DFT results

According to GGA-PBEsol, Zn3STe2 in Imm2, No. 44 has a conventional cell volume (Z = 2) of 296.6 Å³.
At the rigid-ion Morse (force field) level, zinc orthogermanate in Cmmm, No. 65 shows a volume of the unit cell of 145.8 Å³, a number of atoms in the cell of 14 and a volume per atom of 10.42 Å³.
At the r²SCAN+rVV10 level, SnBi2Se2Te2 in R3m, No. 160 shows a volume of the unit cell (hexagonal axes) of 656.9 Å³ and a number of atoms in the cell of 21.
According to PET-MAD-S 1.6 (machine-learned potential), Ca3AsF3 in Pm-3m, No. 221 has a unit cell volume (Z = 1) of 154.3 Å³.